orthorhombic Y2TiO5 (Pnma) was studied in r2SCAN, where its specific heat capacity at 300 K equals 0.509 J/(g K). BaAl2O(BO3)2 (R32) was studied in r2SCAN, where its specific heat capacity at 300 K equals 0.580 J/(g K).